tetragonal HgGa2GeAs4 (I-42m, no. 121) by r²SCAN+rVV10, from the elastic constants → longitudinal elastic wave velocity of the polycrystalline aggregate 4.41 km/s, polycrystalline shear wave velocity vs 2.50 km/s, θD from the elastic constants Cij 286 K
trigonal Ba10HgPtV6O24 (P3, no. 143) by r²SCAN+U, from the elastic constants → longitudinal elastic wave velocity of the polycrystalline aggregate 4.07 km/s, polycrystalline shear wave velocity vs 2.16 km/s, θD from the elastic constants Cij 273 K